DFT results

crystal & method & remark & result \\
\hline
hexagonal MoP(10-10) on tetragonal SnO2(100) & r2SCAN+rVV10 & this method failed a lab check: work of separation & work of separation 1.26 J/m² \\
P212121 Ag2SiO3(001) on P63mc BeO(11-20) & r2SCAN+rVV10 & - & work of separation 1.04 J/m²; shortest distance across 1.57 Å; interface dipole -1.21 eV \\
P21/c Co2Al9(101) on P63/mmc MoSe2(0001) & r2SCAN+rVV10 & this method failed a lab check: work of separation & work of separation 0.73 J/m² \\
cubic SrSe(100) on cubic RuSi(100) & r2SCAN+rVV10 & - & work of separation 1.02 J/m²; shortest distance across 2.68 Å; interface dipole -1.24 eV \\
monoclinic Nb2Se3(10-1) on bixbyite Lu2O3(100) & r2SCAN+rVV10 & this method failed a lab check: work of separation & work of separation 1.15 J/m² \\
hexagonal WC(10-10) on t-ZrO2(001) & r2SCAN+rVV10 & this method failed a lab check: work of separation & work of separation 1.16 J/m² \\
anticotunnite Cs2S(100) on layered perovskite Ca3Ti2O7(100) & r2SCAN+rVV10 & - & work of separation 0.359 J/m²; shortest distance across 2.73 Å; interface dipole -1.29 eV \\
tetragonal VNi3(112) on cubic GeTe(111) & r2SCAN+rVV10 & this method failed a lab check: work of separation & work of separation 2.17 J/m² \\
bcc Cr(100) on cubic PbSe(100) & r2SCAN+rVV10 & this method failed a lab check: work of separation & work of separation 1.47 J/m² \\
orthorhombic perovskite GdGaO3(110) on TiO2(101) [P42/mnm] & r2SCAN+rVV10 & - & work of separation 1.88 J/m²; shortest distance across 1.92 Å; interface dipole -1.12 eV \\
hexagonal V2AlC(0001) on B1 LiF(100) & r2SCAN+rVV10 & this method failed a lab check: work of separation & work of separation 0.314 J/m² \\
Na(110) coating on B-ended Ta2B(001) & r2SCAN+rVV10 & - & work of separation 1.52 J/m²; work of adhesion (at most twice the metal's surface energy) 0.53 J/m²; contact angle 0 degrees; spacing 2.22 Å \\
Fd-3m HfMo2(111) on P-6m2 WN(0001) & r2SCAN+rVV10 & - & work of separation 6.29 J/m²; shortest distance across 2.58 Å; contact potential -0.291 eV \\
cubic SrTl(110) on cubic TiNiSn(110) & r2SCAN+rVV10 & this method failed a lab check: work of separation & work of separation 2.20 J/m² \\
cubic MnSe(100) on hexagonal ZnO(11-20) & r2SCAN+rVV10 & - & work of separation 1.74 J/m²; shortest distance across 2.09 Å; interface dipole 0.00149 eV \\
Pnma NiGe(001) on Immm CsS(010) & r2SCAN+rVV10 & this method failed a lab check: work of separation & work of separation 0.675 J/m² \\
P63/mmc Nb4AlC3(0001) on P-4m2 AlInAs2(112) [zincblende (110)] & r2SCAN+rVV10 & this method failed a lab check: work of separation & work of separation 2.64 J/m² \\
R-3m Bi2Se3(0001) on Pnma SnS(100) & r2SCAN+rVV10 & - & work of separation 0.303 J/m²; shortest distance across 3.30 Å \\
La(001) coating on tetragonal zirconia-type ZrO2(001) & r2SCAN+rVV10 & this method failed its lab check & work of separation 1.76 J/m²; work of adhesion (at most twice the metal's surface energy) 1.68 J/m²; contact angle 0 degrees \\
cubic TaIr3(110) on orthorhombic Pd3S(110) & r2SCAN+rVV10 & - & work of separation 4.55 J/m²; shortest distance across 2.37 Å; contact potential -0.917 eV \\
Fd-3m C(100) on P42/mnm Bi2MgO6(100) & r2SCAN+rVV10 & - & work of separation 3.35 J/m²; shortest distance across 1.35 Å; interface dipole -1.78 eV \\
C2/m Lu2Si2O7(110) on P-3m1 MgBr2(0001) & r2SCAN+rVV10 & - & work of separation 0.29 J/m²; shortest distance across 3.05 Å; interface dipole 0.44 eV \\
P63/m Sr3GaN3(0001) on F-43m GaP(111)B & r2SCAN+rVV10 & - & work of separation 1.41 J/m²; shortest distance across 1.87 Å; interface dipole -1.70 eV \\
monoclinic MoO2(010) on cubic LaRu2(111) & r2SCAN+rVV10 & - & work of separation 2.49 J/m²; shortest distance across 2.11 Å; contact potential 3.39 eV \\